Q: What does r2SCAN+D3 give for CrSc3O6 (No. 148)?
A: The cell volume (hexagonal axes, Z = 6) is 674.4 Å³.

Task: estimate the r²SCAN result for SnPtCe (No. 189).
Answer: volume of the unit cell (Z = 3) 209.1 Å³

Task: estimate the r2SCAN+rVV10 result for BiSI (P-3m1).
Answer: conventional cell volume (6 atoms) 196.1 Å³

Task: estimate the r2SCAN+rVV10 result for TlSbO3 (No. 182).
Answer: unit cell volume (Z = 4) 344.2 Å³

Task: estimate the MACE-MPA-0 (machine-learned potential) result for rock-salt SrS.
Answer: volume of the unit cell (Z = 4) 222.6 Å³

Task: estimate the MACE-MPA-0 (machine-learned potential) result for Sn3Al3Sr2BaH3 (No. 146).
Answer: conventional cell volume (hexagonal axes) 825.9 Å³, number of formula units Z 3 and volume per atom 22.94 Å³

Q: What does r2SCAN+SOC give for TiCuGe (No. 139)?
A: The conventional cell volume (12 atoms) is 173.4 Å³ and the volume per atom is 14.45 Å³.

Q: What does r2SCAN+rVV10+SOC give for SnSi3 (No. 156)?
A: The unit-cell volume is 93.25 Å³ and the number of atoms in the cell is 4.